Sr2(BN2)(N3) (space group R-3m) | r2SCAN+rVV10 | net moment 0.00 μB per atom
zinc-blende ZnS (space group F-43m) | GGA-PBEsol | bulk modulus 79 GPa [lab value: bulk modulus = 76.5 GPa (cubic, single crystal, 293 K, from single-crystal elastic constants)]
WS2 grown at 900 °C (anion share 0.8) with Ta at a doping level of 10^20 cm⁻³ | r2SCAN (remark: an upper limit) | log10 of the compensating charge per cm³ 12
CrC2O4 (space group C2/m), double counting: following, kelvin: 600 | PBEsol+DMFT at 600 K | magnetic ions' share of the states at the poorer edge of the gap by DMFT, taken as 0 if there is no gap or a wide band sets it 3 % | mean lasting moment of the Cr atoms by DMFT 3.9 μB